crystal & symmetry & method & remark & result \\
\hline
Ca$_3$MgTe$_4$ & No. 123 & r2SCAN+rVV10 & - & unit cell volume 244.7 Å³; number of atoms in the cell 8 \\
Rb$_2$Sb$_2$STe$_2$Se & No. 1 & r2SCAN+SOC & - & unit cell volume 317.4 Å³; number of formula units Z 1 \\
InGaN2 & P3m1 & GGA-PBE & - & unit cell volume 55.63 Å³; number of formula units Z 1; volume per atom 13.91 Å³ \\
GaSb$_3$SeTe$_5$ & No. 6 & DFT-LDA & - & unit cell volume (10 atoms) 287.3 Å³; volume per atom 28.73 Å³ \\
CsZnI$_3$ & No. 36 & DFT-LDA & doubtful: it relaxed to a cell whose proportions differ from the given one's by over 8% & unit cell volume 788.0 Å³; number of atoms in the cell 20 \\
ZrMo$_4$ & No. 87 & r2SCAN meta-GGA & - & unit cell volume 166.7 Å³; number of atoms in the cell 10 \\
Ac$_3$H$_3$I$_2$ClBr$_3$ & No. 8 & HSE06+D3(BJ) & - & unit cell volume (24 atoms) 673.6 Å³ \\
Zn$_3$STe$_2$ & No. 119 & MACE-MPA-0 (machine-learned potential) & - & unit cell volume (12 atoms) 318.8 Å³ \\
SrPdAg$_4$ & No. 187 & r2SCAN meta-GGA & - & unit cell volume 124.9 Å³; number of atoms in the cell 6; volume per atom 20.82 Å³ \\
BaPbZrO$_4$ & No. 8 & HSE06 hybrid DFT & - & unit cell volume 229.5 Å³; number of atoms in the cell 14 \\
CSbO$_3$ & No. 166 & r2SCAN+rVV10 & - & unit cell volume (hexagonal axes, Z = 6) 380.9 Å³ \\
ilmenite-type lithium metatantalate & No. 148 & AM05 & - & unit cell volume (hexagonal axes) 338.7 Å³; number of atoms in the cell 30 \\
ordered Ga$_{0.75}$In$_{0.25}$N & No. 47 & MACE-MPA-0 (machine-learned potential) & - & unit cell volume 84.65 Å³; number of atoms in the cell 8 \\
Sr6Mn5O16 & Cmce & r2SCAN+U & - & unit cell volume 1362 Å³; number of atoms in the cell 108; volume per atom 12.61 Å³ \\
Cu$_4$Ge$_2$S$_2$Te$_3$Se & No. 1 & GGA-PBEsol & - & unit cell volume (12 atoms) 269.8 Å³ \\
SnGeSeTe & Pm & rev-vdW-DF2 & - & unit cell volume 222.3 Å³; number of atoms in the cell 8 \\
Ba$_2$Sr$_2$Bi$_2$O$_9$ & No. 164 & r2SCANh & - & unit cell volume 243.9 Å³; number of atoms in the cell 15 \\
SnZn$_5$S$_3$TeSe$_2$ & No. 8 & PET-OMat-S (machine-learned potential) & - & unit cell volume (Z = 2) 588.3 Å³; volume per atom 24.51 Å³ \\
Cs$_2$Ga$_2$As$_2$O & No. 12 & r2SCAN+rVV10 & - & unit cell volume (Z = 2) 363.6 Å³ \\
Li$_2$AgIn & No. 216 & DFT-LDA & - & unit cell volume 260.0 Å³; number of formula units Z 4 \\
ordered ZnS$_{0.25}$Se$_{0.75}$ & No. 115 & GGA-PBEsol & - & unit cell volume 172.7 Å³; number of atoms in the cell 8; volume per atom 21.59 Å³ \\
paramontroseite vanadium(IV) oxide & No. 62 & HISS & - & unit cell volume (12 atoms) 127.8 Å³; volume per atom 10.65 Å³ \\
body-centered cubic gold & - & RPBE & - & unit cell volume (2 atoms) 37.53 Å³ \\
Mn$_3$S$_4$ & No. 65 & r2SCAN+rVV10 & - & unit cell volume (Z = 2) 248.5 Å³ \\